Q: What does DFT-LDA give for ZrSi5C3Ge3 (P3m1, no. 156)?
A: The calculated VBM–CBM gap is 0.00 eV.

Task: estimate the r2SCAN meta-GGA result for intermetallic Sc6Pd5Pt (Immm, no. 71).
Answer: density of states at the Fermi level 0.58 per eV per atom

Q: What does r2SCAN+rVV10 give for glassy Si26.4B13O37.6N23.1 (remark: a learned potential made the glass)?
A: The longitudinal acoustic (LA) sound velocity vLA is 7.54 km/s and the shear-wave velocity VS is 4.36 km/s.

Task: estimate the r2SCAN+rVV10 shifted to the HSE06 gap result for yttrium(III) iodide (R-3, no. 148).
Answer: photon energy at which the direct absorption coefficient reaches 1 μm⁻¹ 3.97 eV, calculated onset energy in excess of the band gap Eg 0.30 eV, photon energy at which the direct absorption coefficient reaches 10 μm⁻¹ 4.11 eV, direct absorption coefficient at 589 nm 0.00 per μm and maximum theoretical PV efficiency for a 0.5-micrometer-thick absorber (direct absorption only) 0.0 %

Q: What does r2SCAN meta-GGA give for Y2Ru2Ga2C (C2/m)?
A: The gallium electric field gradient (Vzz) is 5.77 ×10²¹ V/m², the electric field gradient asymmetry η at the gallium nucleus is 0.93, the Ga quadrupolar coupling magnitude is 23.9 MHz, the frequency of the uppermost Ga NQR line is 13.5 MHz, the carbon electric field gradient (Vzz) is -3.24 ×10²¹ V/m² and the electric field gradient asymmetry η at the carbon nucleus is 0.43.

Q: What does r2SCAN+rVV10 give for intermetallic YbAuBi (P63mc, no. 186)?
A: The bulk modulus K is 63 GPa.

Task: estimate the r2SCAN+D3(BJ)-ATM result for the (001) surface of roterbärite (BiPdCuSe3) (6.7 Å film).
Answer: surface electron affinity 4.50 eV

Task: estimate the r2SCAN meta-GGA result for BaTaF7 (barium tantalum fluoride) (P21/m, no. 11).
Answer: energy separation ΔE to the next valence band 0.00 eV

Task: estimate the r2SCAN meta-GGA result for PtHf2ScGeSi (Cmcm, no. 63).
Answer: volume 18.5 Å³/atom

Task: estimate the r2SCAN+U result for FeAlO5P (P21/c, no. 14).
Answer: me* (DOS) 0.93 m₀, effective conduction band density of states (300 K) 2.2e+19 per cm³, spacing of the two lowest conduction bands in the spin channel of the CBM 0.17 eV, effective hole mass for density of states calculations 26 m₀, Nv at 300 K 3.4e+21 per cm³ and ΔE to next VB (same spin) 0.06 eV

Q: What does r2SCAN+rVV10 give for intermetallic Fr4BeBi2 (R-3m, no. 166)?
A: The calculated direct band gap is 0.79 eV, the calculated fundamental gap including spin–orbit effects is 0.35 eV and the calculated minimum direct band gap with spin-orbit coupling is 0.35 eV.

Q: What does HSE06 hybrid DFT give for LuHI2 (P63/mmc, no. 194)?
A: The calculated VBM–CBM gap is 3.67 eV.

Task: estimate the r2SCAN meta-GGA result for Mn2Y2Ge2C (C2/m, no. 12).
Answer: germanium electric field gradient (Vzz) 10.6 ×10²¹ V/m², electric field gradient asymmetry η at the germanium nucleus 0.12, Ge quadrupolar coupling magnitude 50.4 MHz, frequency of the uppermost Ge NQR line 8.39 MHz, carbon electric field gradient (Vzz) -1.97 ×10²¹ V/m² and electric field gradient asymmetry η at the carbon nucleus 0.11

Q: What does DFT (PBEsol) give for magnesium pyrovanadate (C2/m, no. 12) (remark: doubtful)?
A: The CBM effective mass is 2.25 m₀.

Task: estimate the r2SCAN meta-GGA result for SnNbP3O12 (R3c, no. 161).
Answer: E_above_hull 0.0 meV/atom, cohesion energy 5.60 eV/atom, density 3.38 g/cc and formation energy with SOC -2.430 eV/atom

Q: What does r2SCAN meta-GGA give for Ca2Ni2Ge (calcium nickel germanide) (Fdd2, no. 43)?
A: The bulk resistivity times mean free path along the axis where the product is largest is 76.8 ×10⁻¹⁶ Ω m².

Q: What does r2SCAN meta-GGA give for a configurationally random alloy of Si0.075Hf0.925O2 (P21/c, no. 14)?
A: The average Hf–O bond length is 2.15 Å and the average Si–O bond length is 2.05 Å.

Task: estimate the r2SCAN+rVV10 shifted to the HSE06 gap result for Np3O8F2 (P-1, no. 2).
Answer: RI at 589 nm (vibration direction 37° from a) 1.74, RI at 589 nm (28° from the c axis) 2.10 and RI at 589 nm (vibration direction 54° from a) 2.20

Q: What does DFT (PBEsol) give for HfSn3S8 (hafnium tin sulfide) (Pm, no. 6)?
A: The calculated widest band gap in the vicinity of the Fermi level is 0.204 eV and the calculated E_gap (HOMO-LUMO) is 0.204 eV.

Task: estimate the r2SCAN+rVV10 result for Sr2BiGaS5 (Cmc21).
Answer: calculated Eg of the non-polar reference phase 0.22 eV

Q: What does r2SCAN meta-GGA give for Y3MnIn3Ge2 (yttrium manganese indium germanide) (P-62m, no. 189)?
A: The average QTAIM charge of Y is 1.57 e, the average QTAIM charge of Mn is -0.25 e, the average QTAIM charge of In is -0.44 e and the average QTAIM charge of Ge is -1.58 e.

Q: What does r2SCAN+rVV10 give for SrPuBr6 (R-3)?
A: The E_above_hull is 32 meV/atom, the cohesion energy is 3.68 eV/atom, the density is 4.84 g/cc and the formation energy with SOC is -1.880 eV/atom.

Task: estimate the optB88-vdW result for Pd2Se (palladium selenide) (P63/mmc, no. 194).
Answer: D(E) averaged from about 0.2 eV below to about 0.2 eV above EF 0.573 states/eV per atom

Q: What does r2SCAN meta-GGA give for Pb3CrO6 (Cmc21)?
A: The calculated VBM–CBM gap is 1.63 eV.

Q: What does r2SCAN meta-GGA give for intermetallic Nb2NiRh2 (C2/m, no. 12)?
A: The interband contribution to ε2 at 0.5 eV is 105, the interband contribution to ε2 at 0.75 eV is 75, the interband contribution to ε2 at 1 eV is 51, the interband contribution to ε2 at 1.25 eV is 43, the interband contribution to ε2 at 1.5 eV is 40 and the interband contribution to ε2 at 2 eV is 31.

Task: estimate the r2SCAN meta-GGA result for intermetallic Ag5Al3 (Fmm2, no. 42).
Answer: volume 16.5 Å³/atom

Task: estimate the r2SCAN meta-GGA result for MoBaO4Cl (C2/m, no. 12).
Answer: Eg (r2SCAN, no SOC) 2.69 eV

Q: What does r2SCAN meta-GGA give for ThFeCH (P42/mmc, no. 131)?
A: The calculated VBM–CBM gap is 0.00 eV.

Task: estimate the r2SCAN meta-GGA result for Nb4ZnC3 (niobium zinc carbide) (P63/mmc, no. 194).
Answer: Nb 4d PDOS at EF (states/eV/Nb atom) 0.25, Zn 3d PDOS at EF (states/eV/Zn atom) 0.012 and C 2p PDOS at EF (states/eV/C atom) 0.029

Q: What does DFT-LDA give for Li2SiS3 (Cmc21, no. 36) (at 2 GPa)?
A: The volume is 17.9 Å³/atom.

Q: What does r2SCAN+rVV10 give for P4/mmm MnGa(001) on F-43m AlP(100) (remark: this method failed a lab check: work of separation)?
A: The work of separation W_sep is 2.56 J/m².

Q: What does r2SCAN meta-GGA give for Ni5GaAl4 (P4/mmm)?
A: The average QTAIM charge of Ni is -1.56 e, the average QTAIM charge of Ga is 0.28 e and the average QTAIM charge of Al is 1.88 e.